formula, symmetry, case, functional, cohesive energy [eV per atom]
skutterudite LaRu4Sb12, -, -, r2SCAN, 3.92
tungsten(VI) oxytetrafluoride, P-1, at the r2SCAN+rVV10 geometry, diffusion Monte Carlo, 5.06
LuNiSi3, Cmmm, -, r2SCAN, 5.27
ZnSeO3, Pbca, -, r2SCAN, 3.70
half-Heusler LiCdP, F-43m, -, r2SCAN, 2.58